Ca5Al2Sb6 [Pbam], Se on Sb's site, site 4h at 0.16 0.09 0.5; HSE06 hybrid DFT (remark: further charges may be stable); ε(+/0) − Ev 0.56 eV; Ec − ε(+/0) 0.07 eV
Bi3ScO6 [No. 148], F_O defect, 18f site at (0.02, 0.17, 0.88); r2SCAN with HSE06 band edges (remark: further charges may be stable); ε(+/−) − Ev 2.76 eV; Ec − ε(+/−) 0.70 eV
Cu2MgSiSe3S [No. 8], F_S defect; HSE06 hybrid DFT; ε(+/−) − Ev 1.41 eV; Ec − ε(+/−) 0.80 eV
hexagonal diamond Si [No. 194], Sb_Si defect; HSE06 hybrid DFT; ε(+/0) − Ev 0.94 eV; Ec − ε(+/0) 0.03 eV; vs lab value: Si (Fd-3m): defect level above the valence band = 1.07 eV (for Sb, donor), defect level below the conduction band = 39 meV (for Sb, donor, Si site)
Y4N2S3 [No. 58], S_N defect; HSE06 hybrid DFT (remark: further charges may be stable); ε(+/0) − Ev 2.07 eV; Ec − ε(+/0) 0.05 eV
Al4SnSe7 [No. 7], Fe_Al defect, 2a position with (x, y, z) = (0.5, 0.07, 0.0); HSE06 hybrid DFT; ε(0/−) − Ev 0.99 eV; Ec − ε(0/−) 2.22 eV; ε(−/2−) − Ev 3.18 eV; Ec − ε(−/2−) 0.03 eV
Ca5SeS4 [No. 12], Se_i defect; DD-RSH-CAM; ε(2+/+) − Ev 0.67 eV; Ec − ε(2+/+) 3.32 eV; ε(+/0) − Ev 0.76 eV; Ec − ε(+/0) 3.24 eV
Dy2O3 [No. 206], Mg_Dy defect, 8a position with (x, y, z) = (0, 0, 0); DD-RSH-CAM (remark: further charges may be stable; 4f levels left out); ε(2+/+) − Ev 1.88 eV; Ec − ε(2+/+) 5.03 eV; ε(+/−) − Ev 2.10 eV; Ec − ε(+/−) 4.81 eV
Ge3Si13 [No. 1], B_Ge defect, 1a position with (x, y, z) = (0, 0, 0); r2SCAN with HSE06 band edges; ε(0/−) − Ev 0.03 eV; Ec − ε(0/−) 1.07 eV
zinc-blende CdTe [F-43m], interstitial Ti; HSE06 hybrid DFT (remark: further charges may be stable); ε(3+/2+) − Ev 0.36 eV; Ec − ε(3+/2+) 1.22 eV; ε(2+/+) − Ev 1.18 eV; Ec − ε(2+/+) 0.39 eV
SrCa2P2 [No. 164], Ca_i defect; DD-RSH-CAM (remark: further charges may be stable); ε(2+/+) − Ev 2.43 eV; Ec − ε(2+/+) 0.25 eV; ε(+/0) − Ev 2.62 eV; Ec − ε(+/0) 0.06 eV
AgInTe2 [I-42d], Ni on In's site; r2SCAN+rVV10 with HSE06 band edges; ε(0/−) − Ev 0.38 eV; Ec − ε(0/−) 0.61 eV
SrAu2O4 [No. 88], N_O defect; r2SCAN with HSE06 band edges; ε(+/0) − Ev 0.49 eV; Ec − ε(+/0) 2.76 eV; ε(0/−) − Ev 2.56 eV; Ec − ε(0/−) 0.70 eV
alpha-quartz SiO2 [P3221], Al on Si's site next to As on Si's site; r2SCAN meta-GGA; ε(+/0) − Ev 0.01 eV; ε(0/2−) − Ev 4.58 eV
Ti3Sn7O20 [No. 65], V_O defect, 8o position, fractional coordinates 0.2, 0, 0.3; DD-RSH-CAM (remark: further charges may be stable); ε(2+/0) − Ev 3.24 eV; Ec − ε(2+/0) 1.86 eV
InGaZnO4 [P2/m], vacancy of Zn next to a vacancy of Zn, an ordered alloy; HSE06 hybrid DFT (remark: v_Zn–v_Zn(0) can rearrange into a lower defect; v_Zn–v_Zn can rearrange into a lower defect); ε(0/−) − Ev 1.57 eV; Ec − ε(0/−) 1.41 eV
AgCd2AlO4 [I-42m], Al vacancy; HSE06 hybrid DFT; ε(2+/+) − Ev 0.48 eV; Ec − ε(2+/+) 0.88 eV; ε(+/0) − Ev 0.78 eV; Ec − ε(+/0) 0.58 eV
CaYCuTeSe2 [No. 63], Mg_Y defect; HSE06 hybrid DFT; ε(0/−) − Ev 0.03 eV; Ec − ε(0/−) 1.44 eV
Ba4Sn3O10 [No. 139], F_O defect, Wyckoff position 4e at (0, 0, 0.21); HSE06 hybrid DFT; ε(+/0) − Ev 3.11 eV; Ec − ε(+/0) 0.01 eV
Ge(SeO3)2 [No. 14], V_O defect, Wyckoff position 4e at (0.28, 0.16, 0.98); r2SCAN with HSE06 band edges; ε(2+/+) − Ev 1.73 eV; Ec − ε(2+/+) 4.09 eV; ε(+/0) − Ev 2.51 eV; Ec − ε(+/0) 3.31 eV; ε(0/−) − Ev 4.61 eV; Ec − ε(0/−) 1.22 eV
BiSb7Te12 [C2/m], Sn on Bi's site; r2SCAN+rVV10 with HSE06 band edges; ε(0/−) − Ev 0.00 eV; Ec − ε(0/−) 0.48 eV
zinc-blende BN, Cu_i defect; HSE06 hybrid DFT; ε(+/0) − Ev 4.50 eV; Ec − ε(+/0) 1.30 eV
zircon-type ScVO4 [No. 141], Mg_Sc defect; r2SCAN with HSE06 band edges; ε(+/−) − Ev 0.90 eV; Ec − ε(+/−) 3.26 eV
Sr4Ta2O9 [P63/m], O vacancy, site 12i at 0.08 0.35 0.6; DD-RSH-CAM; ε(2+/+) − Ev 4.45 eV; Ec − ε(2+/+) 3.17 eV; ε(+/0) − Ev 5.27 eV; Ec − ε(+/0) 2.35 eV; ε(0/−) − Ev 6.71 eV; Ec − ε(0/−) 0.91 eV
Zn2GaO2N [No. 36], V_O defect; HSE06 hybrid DFT (remark: further charges may be stable); ε(2+/0) − Ev 1.44 eV; Ec − ε(2+/0) 1.20 eV
MgSO4·H2O [C2/c], Cu on Mg's site; HSE06 hybrid DFT; ε(+/0) − Ev 0.32 eV; Ec − ε(+/0) 7.35 eV; ε(0/−) − Ev 4.38 eV; Ec − ε(0/−) 3.29 eV
GaSe2 [No. 1], V_Se defect, 1a position with (x, y, z) = (0.5, 0.89, 0.24); r2SCAN+rVV10 with HSE06 band edges (remark: From another starting structure this defect rearranged the whole cell, so a lower form exists, its energies are upper limits, and its levels may be wrong); ε(0/−) − Ev 1.02 eV; Ec − ε(0/−) 0.58 eV; ε(−/2−) − Ev 1.54 eV; Ec − ε(−/2−) 0.06 eV
BaNbSbO6 [No. 163], N_O defect; HSE06 hybrid DFT; ε(3+/2+) − Ev 0.26 eV; Ec − ε(3+/2+) 3.95 eV; ε(2+/+) − Ev 1.64 eV; Ec − ε(2+/+) 2.56 eV; ε(+/0) − Ev 1.97 eV; Ec − ε(+/0) 2.24 eV
Mg2SeS [R-3m], Cl on S's site; r2SCAN with HSE06 band edges; ε(+/0) − Ev 2.88 eV; Ec − ε(+/0) 0.02 eV
CdZnTe2 [P-4m2], interstitial Te; HSE06 hybrid DFT; ε(2+/+) − Ev 0.09 eV; Ec − ε(2+/+) 1.73 eV; ε(+/0) − Ev 0.24 eV; Ec − ε(+/0) 1.58 eV
IrPS [No. 198], V_S defect; HSE06 hybrid DFT; ε(2+/+) − Ev 0.78 eV; Ec − ε(2+/+) 1.93 eV; ε(+/0) − Ev 0.90 eV; Ec − ε(+/0) 1.81 eV; ε(0/−) − Ev 2.14 eV; Ec − ε(0/−) 0.58 eV
Al2CS [No. 115], V_C defect; r2SCAN with HSE06 band edges (remark: further charges may be stable); ε(4+/2+) − Ev 0.16 eV; Ec − ε(4+/2+) 1.02 eV